Simulation summary

Task: estimate the DFT (r2SCAN) result for Be3(PO4)2·2H2O (C2/c).
Answer: rms vibrational amplitude of Be in the a direction at 298 K 0.089 angstrom, root-mean-square displacement of beryllium atoms along b at 298 K 0.087 angstrom, rms displacement of Be along c at 298 K 0.087 angstrom, rms vibrational amplitude of H in the a direction at 298 K 0.187 angstrom, root-mean-square displacement of hydrogen atoms along b at 298 K 0.187 angstrom and rms displacement of H along c at 298 K 0.204 angstrom

Q: What does DFT (r2SCAN) give for Mg3BN3 (P4/mmm)?
A: The rms displacement of Mg along c at 298 K is 0.078 angstrom, the rms displacement of Mg perpendicular to c at 298 K is 0.077 angstrom, the rms displacement of B along c at 298 K is 0.087 angstrom, the rms displacement of B perpendicular to c at 298 K is 0.076 angstrom, the rms displacement of N along c at 298 K is 0.081 angstrom and the rms displacement of N perpendicular to c at 298 K is 0.080 angstrom.

Task: estimate the DFT (r2SCAN) result for RuSc2BiO8 (Cmmm).
Answer: rms vibrational amplitude of Ru in the a direction at 298 K 0.057 angstrom, root-mean-square displacement of ruthenium atoms along b at 298 K 0.054 angstrom, rms displacement of Ru along c at 298 K 0.048 angstrom, rms vibrational amplitude of O in the a direction at 298 K 0.082 angstrom, root-mean-square displacement of oxygen atoms along b at 298 K 0.089 angstrom and rms displacement of O along c at 298 K 0.072 angstrom

Task: estimate the r²SCAN+U result for MnAlO3 (P-1).
Answer: rms vibrational amplitude of Mn in the a direction at 298 K 0.055 angstrom, root-mean-square displacement of manganese atoms along b at 298 K 0.056 angstrom, rms displacement of Mn along c at 298 K 0.053 angstrom, rms vibrational amplitude of Al in the a direction at 298 K 0.057 angstrom, root-mean-square displacement of aluminum atoms along b at 298 K 0.057 angstrom and rms displacement of Al along c at 298 K 0.059 angstrom

Task: estimate the r²SCAN+rVV10 result for Ca3Te2S (P-3m1).
Answer: rms displacement of Ca along c at 298 K 0.102 angstrom, rms displacement of Ca perpendicular to c at 298 K 0.102 angstrom, rms displacement of Te along c at 298 K 0.094 angstrom, rms displacement of Te perpendicular to c at 298 K 0.095 angstrom, rms displacement of S along c at 298 K 0.096 angstrom and rms displacement of S perpendicular to c at 298 K 0.096 angstrom

Task: estimate the DFT (r2SCAN) result for Zr2La2O5Se2 (I4/mmm).
Answer: rms displacement of La along c at 298 K 0.088 angstrom, rms displacement of La perpendicular to c at 298 K 0.067 angstrom, rms displacement of Zr along c at 298 K 0.069 angstrom, rms displacement of Zr perpendicular to c at 298 K 0.061 angstrom, rms displacement of O along c at 298 K 0.092 angstrom and rms displacement of O perpendicular to c at 298 K 0.093 angstrom

Task: estimate the DFT (r2SCAN) result for AgSm3SiS7 (P6_3).
Answer: rms displacement of Ag along c at 298 K 0.123 angstrom, rms displacement of Ag perpendicular to c at 298 K 0.095 angstrom, rms displacement of Sm along c at 298 K 0.085 angstrom, rms displacement of Sm perpendicular to c at 298 K 0.086 angstrom, rms displacement of Si along c at 298 K 0.073 angstrom and rms displacement of Si perpendicular to c at 298 K 0.084 angstrom

Task: estimate the DFT (r2SCAN) result for TiW7 (P4/mmm).
Answer: rms displacement of Ti along c at 298 K 0.053 angstrom, rms displacement of Ti perpendicular to c at 298 K 0.053 angstrom, rms displacement of W along c at 298 K 0.047 angstrom and rms displacement of W perpendicular to c at 298 K 0.047 angstrom

Task: estimate the r²SCAN+rVV10 result for CsNaPH (P3m1).
Answer: rms displacement of Cs along c at 298 K 0.166 angstrom, rms displacement of Cs perpendicular to c at 298 K 0.161 angstrom, rms displacement of Na along c at 298 K 0.189 angstrom, rms displacement of Na perpendicular to c at 298 K 0.153 angstrom, rms displacement of P along c at 298 K 0.174 angstrom and rms displacement of P perpendicular to c at 298 K 0.132 angstrom

Task: estimate the r²SCAN+U result for NiSeO3·2H2O (P2_1/c).
Answer: rms vibrational amplitude of Ni in the a direction at 298 K 0.080 angstrom, root-mean-square displacement of nickel atoms along b at 298 K 0.084 angstrom, rms displacement of Ni along c at 298 K 0.091 angstrom, rms vibrational amplitude of H in the a direction at 298 K 0.159 angstrom, root-mean-square displacement of hydrogen atoms along b at 298 K 0.164 angstrom and rms displacement of H along c at 298 K 0.166 angstrom

Q: What does DFT (r2SCAN) give for Ga2Sr2S5 (Pbca)?
A: The rms vibrational amplitude of S in the a direction at 298 K is 0.100 angstrom, the root-mean-square displacement of sulfur atoms along b at 298 K is 0.104 angstrom and the rms displacement of S along c at 298 K is 0.104 angstrom.

Task: estimate the DFT (r2SCAN) result for FeCuSe2 (P-42m).
Answer: rms displacement of Cu along c at 298 K 0.126 angstrom, rms displacement of Cu perpendicular to c at 298 K 0.125 angstrom, rms displacement of Fe along c at 298 K 0.116 angstrom, rms displacement of Fe perpendicular to c at 298 K 0.101 angstrom, rms displacement of Se along c at 298 K 0.109 angstrom and rms displacement of Se perpendicular to c at 298 K 0.106 angstrom

Task: estimate the DFT (r2SCAN) result for BaNd2CoS5 (I4/mcm).
Answer: rms displacement of S along c at 298 K 0.099 angstrom and rms displacement of S perpendicular to c at 298 K 0.102 angstrom

Task: estimate the DFT (r2SCAN) result for MgAlBO4 (Pnma).
Answer: rms vibrational amplitude of B in the a direction at 298 K 0.066 angstrom, root-mean-square displacement of boron atoms along b at 298 K 0.060 angstrom, rms displacement of B along c at 298 K 0.053 angstrom, rms vibrational amplitude of O in the a direction at 298 K 0.064 angstrom, root-mean-square displacement of oxygen atoms along b at 298 K 0.060 angstrom and rms displacement of O along c at 298 K 0.058 angstrom

Q: What does DFT (r2SCAN) give for Al2Er3 (P4_2/mnm)?
A: The rms displacement of Er along c at 298 K is 0.092 angstrom, the rms displacement of Er perpendicular to c at 298 K is 0.093 angstrom, the rms displacement of Al along c at 298 K is 0.098 angstrom and the rms displacement of Al perpendicular to c at 298 K is 0.090 angstrom.

Task: estimate the DFT (r2SCAN) result for YCa2SbO6 (R-3).
Answer: rms displacement of O along c at 298 K 0.099 angstrom and rms displacement of O perpendicular to c at 298 K 0.086 angstrom

Task: estimate the DFT (r2SCAN) result for SrTi4P6O24 (R-3).
Answer: rms displacement of Sr along c at 298 K 0.065 angstrom, rms displacement of Sr perpendicular to c at 298 K 0.201 angstrom, rms displacement of Ti along c at 298 K 0.064 angstrom, rms displacement of Ti perpendicular to c at 298 K 0.070 angstrom, rms displacement of P along c at 298 K 0.070 angstrom and rms displacement of P perpendicular to c at 298 K 0.068 angstrom

Q: What does DFT (r2SCAN) give for BaLa2In2O7 (P42/mnm)?
A: The rms displacement of O along c at 298 K is 0.101 angstrom and the rms displacement of O perpendicular to c at 298 K is 0.099 angstrom.

Q: What does r²SCAN+rVV10 give for CH5ClNO3PZn (P2_1/c)?
A: The rms vibrational amplitude of P in the a direction at 298 K is 0.104 angstrom, the root-mean-square displacement of phosphorus atoms along b at 298 K is 0.105 angstrom, the rms displacement of P along c at 298 K is 0.116 angstrom, the rms vibrational amplitude of O in the a direction at 298 K is 0.141 angstrom, the root-mean-square displacement of oxygen atoms along b at 298 K is 0.129 angstrom and the rms displacement of O along c at 298 K is 0.152 angstrom.

Q: What does DFT (r2SCAN) give for SrS2C2N2 (C2/c)?
A: The rms vibrational amplitude of N in the a direction at 298 K is 0.161 angstrom, the root-mean-square displacement of nitrogen atoms along b at 298 K is 0.128 angstrom, the rms displacement of N along c at 298 K is 0.135 angstrom, the rms vibrational amplitude of S in the a direction at 298 K is 0.135 angstrom, the root-mean-square displacement of sulfur atoms along b at 298 K is 0.139 angstrom and the rms displacement of S along c at 298 K is 0.212 angstrom.

Q: What does r²SCAN+rVV10 give for InLaBa3Se6 (R-3c)?
A: The rms displacement of Se along c at 298 K is 0.098 angstrom and the rms displacement of Se perpendicular to c at 298 K is 0.106 angstrom.

Q: What does DFT (r2SCAN) give for SnCr8Cu3S16 (R3m)?
A: The rms displacement of Cu along c at 298 K is 0.096 angstrom, the rms displacement of Cu perpendicular to c at 298 K is 0.096 angstrom, the rms displacement of Cr along c at 298 K is 0.077 angstrom, the rms displacement of Cr perpendicular to c at 298 K is 0.076 angstrom, the rms displacement of Sn along c at 298 K is 0.079 angstrom and the rms displacement of Sn perpendicular to c at 298 K is 0.079 angstrom.

Task: estimate the DFT (r2SCAN) result for Bi3O4Cl (C2/c).
Answer: rms vibrational amplitude of Cl in the a direction at 298 K 0.181 angstrom, root-mean-square displacement of chlorine atoms along b at 298 K 0.160 angstrom and rms displacement of Cl along c at 298 K 0.153 angstrom

Q: What does r²SCAN+U give for SrFe3P4O14 (P2_1/c)?
A: The rms vibrational amplitude of P in the a direction at 298 K is 0.068 angstrom, the root-mean-square displacement of phosphorus atoms along b at 298 K is 0.071 angstrom, the rms displacement of P along c at 298 K is 0.066 angstrom, the rms vibrational amplitude of O in the a direction at 298 K is 0.089 angstrom, the root-mean-square displacement of oxygen atoms along b at 298 K is 0.090 angstrom and the rms displacement of O along c at 298 K is 0.089 angstrom.

Task: estimate the DFT (r2SCAN) result for langasite-type ZrGa5La3O14.
Answer: rms displacement of O along c at 298 K 0.091 angstrom and rms displacement of O perpendicular to c at 298 K 0.104 angstrom

Q: What does DFT (r2SCAN) give for LiGaS2 (Pna21)?
A: The rms vibrational amplitude of S in the a direction at 298 K is 0.107 angstrom, the root-mean-square displacement of sulfur atoms along b at 298 K is 0.102 angstrom and the rms displacement of S along c at 298 K is 0.104 angstrom.

Task: estimate the r²SCAN+U result for orthorhombic MnNdO3.
Answer: rms vibrational amplitude of O in the a direction at 298 K 0.086 angstrom, root-mean-square displacement of oxygen atoms along b at 298 K 0.076 angstrom and rms displacement of O along c at 298 K 0.075 angstrom

Task: estimate the DFT (r2SCAN) result for EuK2F6 (Immm).
Answer: rms vibrational amplitude of K in the a direction at 298 K 0.124 angstrom, root-mean-square displacement of potassium atoms along b at 298 K 0.113 angstrom, rms displacement of K along c at 298 K 0.122 angstrom, rms vibrational amplitude of Eu in the a direction at 298 K 0.080 angstrom, root-mean-square displacement of europium atoms along b at 298 K 0.092 angstrom and rms displacement of Eu along c at 298 K 0.091 angstrom

Task: estimate the r²SCAN+rVV10 result for Ba3Se2S (Immm).
Answer: rms vibrational amplitude of Ba in the a direction at 298 K 0.100 angstrom, root-mean-square displacement of barium atoms along b at 298 K 0.103 angstrom, rms displacement of Ba along c at 298 K 0.101 angstrom, rms vibrational amplitude of Se in the a direction at 298 K 0.104 angstrom, root-mean-square displacement of selenium atoms along b at 298 K 0.104 angstrom and rms displacement of Se along c at 298 K 0.105 angstrom

Q: What does r²SCAN+U give for CaCrP2O7 (P-1)?
A: The rms vibrational amplitude of Ca in the a direction at 298 K is 0.092 angstrom, the root-mean-square displacement of calcium atoms along b at 298 K is 0.080 angstrom, the rms displacement of Ca along c at 298 K is 0.128 angstrom, the rms vibrational amplitude of Cr in the a direction at 298 K is 0.077 angstrom, the root-mean-square displacement of chromium atoms along b at 298 K is 0.074 angstrom and the rms displacement of Cr along c at 298 K is 0.099 angstrom.

Task: estimate the r²SCAN+rVV10 result for CaI2·2H2O (C2/m).
Answer: rms vibrational amplitude of H in the a direction at 298 K 0.320 angstrom, root-mean-square displacement of hydrogen atoms along b at 298 K 0.235 angstrom, rms displacement of H along c at 298 K 0.323 angstrom, rms vibrational amplitude of I in the a direction at 298 K 0.162 angstrom, root-mean-square displacement of iodine atoms along b at 298 K 0.227 angstrom and rms displacement of I along c at 298 K 0.171 angstrom

Q: What does DFT (r2SCAN) give for Ru (P6_3/mmc)?
A: The rms displacement of Ru along c at 298 K is 0.056 angstrom and the rms displacement of Ru perpendicular to c at 298 K is 0.055 angstrom.